Within HSE06 with spin-orbit coupling where it matters, at 300 K, TiSn4O10 [P-421m] (carriers: holes) is found to have a density-of-states mass of the holes in HSE06 of 2.68 mₑ.